DFT results

Task: estimate the r2SCAN+rVV10 result for LiGeSiN3 (Cc).
Answer: conventional cell volume (24 atoms) 242.6 Å³

Q: What does r2SCAN+U+rVV10 give for CaCu3O4 (Pm-3n)?
A: The cell volume V (16 atoms) is 169.8 Å³ and the volume per atom is 10.61 Å³.

Task: estimate the LDA result for Nb5Te4 (I4/m).
Answer: unit cell volume 376.4 Å³ and number of formula units Z 2

Task: estimate the PBEsol result for scheelite LiLuF4.
Answer: volume of the unit cell 274.7 Å³ and number of formula units Z 4

Task: estimate the HSE06 result for PdPbF6 (R-3m).
Answer: volume of the unit cell (hexagonal axes, 24 atoms) 328.4 Å³

Task: estimate the r2SCAN result for Nd5O4(TeO3)2Cl3 (C2/m).
Answer: volume of the unit cell 737.6 Å³ and number of atoms in the cell 40

Q: What does PET-OMat-S (machine-learned potential) give for Sn4S5TeSe2 (Cm)?
A: The unit-cell volume is 635.5 Å³ and the number of atoms in the cell is 24.

Q: What does r2SCAN+rVV10 give for BaZnIn (C2/m)?
A: The cell volume V (Z = 4) is 341.8 Å³.

Q: What does r2SCAN give for Sc3AlGaN5 (Imm2)?
A: The cell volume V is 207.9 Å³ and the number of formula units Z is 2.

Q: What does optB86b-vdW give for SbS2 (C2/m)?
A: The unit cell volume (12 atoms) is 276.2 Å³ and the volume per atom is 23.02 Å³.

Task: estimate the r2SCAN result for Ca2HfO4 (Pbam).
Answer: unit cell volume (14 atoms) 183.6 Å³

Task: estimate the r2SCAN result for Ba2LuHfHO5 (P4/mmm).
Answer: cell volume V 150.3 Å³, number of formula units Z 1 and volume per atom 15.03 Å³

Task: estimate the r2SCAN+rVV10 result for ScBi3As4 (C2).
Answer: unit cell volume 1625 Å³ and number of atoms in the cell 64

Task: estimate the r2SCAN result for PdNi2Ga (P4/mmm).
Answer: cell volume 49.40 Å³ and number of atoms in the cell 4

Task: estimate the PBE+D3(BJ) result for Ti2N2ClBr (Pmm2).
Answer: unit cell volume (6 atoms) 103.7 Å³

Task: estimate the rigid-ion Morse (force field) result for GeSi2O6 (C222).
Answer: unit cell volume 268.0 Å³ and number of atoms in the cell 18

Task: estimate the PBEsol result for Ge5C (I-4m2).
Answer: unit cell volume (Z = 2) 225.3 Å³ and volume per atom 18.78 Å³

Q: What does PBEsol give for Sr2ScNbO6 (Amm2)?
A: The conventional cell volume is 264.4 Å³ and the number of atoms in the cell is 20.

Q: What does MACE-MPA-0+D3(BJ) (machine-learned potential) give for BaSr2Hf3O9 (P4/mmm)?
A: The cell volume is 212.9 Å³ and the number of formula units Z is 1.

Q: What does MACE-MPA-0 (machine-learned potential) give for FeIr2Zn (P4/mmm) (remark: not the ground state)?
A: The volume of the conventional unit cell is 55.65 Å³ and the number of atoms in the cell is 4.

Q: What does r2SCAN+SOC give for TaW (Cmme)?
A: The volume of the conventional unit cell (8 atoms) is 134.7 Å³.

Q: What does r2SCAN give for HfAu2 (Immm)?
A: The unit cell volume is 110.1 Å³ and the number of formula units Z is 2.

Q: What does PBEsol give for niggliite (PtSn)?
A: The cell volume is 80.88 Å³ and the number of formula units Z is 2.

Task: estimate the BEEF-vdW result for cubic antiperovskite Ca3GeO (Pm-3m).
Answer: unit-cell volume 108.0 Å³ and number of formula units Z 1